HfRhAl5 in #123; DFT (r2SCAN); optical reflectivity R at 450 nm: 49 %; optical reflectivity R at 550 nm: 52 %; optical reflectivity R at 633 nm: 52 %; optical reflectivity R at 650 nm: 52 %
Zr4IrCu3 in R-3m; DFT (r2SCAN); optical reflectivity R at 450 nm: 42 %; optical reflectivity R at 550 nm: 50 %; optical reflectivity R at 633 nm: 60 %; optical reflectivity R at 650 nm: 61 %